Computed values

Compound & Space group & System & Method & Remark & Thermoelectric power at 900 K and a carrier density of 1e+18 cm⁻³ [uV/K] & Thermoelectric power at 900 K and a carrier density of 1e+19 cm⁻³ [uV/K] & Thermoelectric power at 900 K and a carrier density of 1e+20 cm⁻³ [uV/K] & Thermoelectric power at 900 K and a carrier density of 1e+21 cm⁻³ [uV/K] \\
\hline
Nd2Ti2O5S2 & I4/mmm & electrons & r²SCAN + SOC & The undoped crystal's own electrons and holes change the coefficient by 10 μV/K or more up to 10¹⁸ per cm³ at 900 K, and the second set's often at heavier doping and lower temperature too. Those values hang on the gap, and on giving electrons and holes the same relaxation time. r2SCAN usually makes a gap too narrow. In the DFT code and without spin-orbit coupling, HSE06 gives these bands a gap of 2.02 eV & -624 & -473 & -276 & -91 \\
AgCd2GaTe4 & I-42m & holes & HSE06 + SOC & - & 616 & 420 & 231 & 86 \\
brookite TiO2 & Pbca & holes & HSE06 + SOC & - & 807 & 608 & 412 & 228 \\
BaAl(BO3)F2 & P63/m & mobile electrons & r²SCAN + SOC & - & -564 & -369 & -199 & -115 \\